Crystal & Space group & Case & Theory & Remark & Result \\
\hline
B2 TmTl(100)/monoclinic BiVO4(010) & - & - & r²SCAN+rVV10 & - & shortest distance across the interface 2.12 Å; interface dipole barrier -1.51 eV \\
MoGaSbO6 & P42nm, No. 102 & - & r2SCAN & - & Curie-Weiss temperature θCW -131 K \\
GaAg & Pmmn, No. 59 & - & r2SCAN & - & unscreened intraband plasma energy 7.35 eV; minimum unscreened ħω_p over polarizations 6.83 eV; lowest plasmon excitation energy 10.97 eV; −ε1/ε2 at 633 nm 1.2; solar absorptance at zero transmittance 22 %; luminous transmittance of a 10 nm thick film 18 % \\
Sm2CoScO6 & P21/c & interstitial O & r²SCAN with HSE06 band edges & further charges may be stable & zero-phonon energy for hole capture at a centre of charge -2 3.03 eV; relaxation energy E_rel (hole capture, initial charge -2) 1.04 eV; average phonon energy for hole capture in charge state -2 50 meV; S (Huang–Rhys, lower bound) for h⁺ capture at q = -2 20.6; classical barrier height Eb for nonradiative h⁺ capture at q = -2 0.95 eV; photoluminescence peak energy for radiative recombination of a valence-band hole with the defect in charge state -2 1.99 eV \\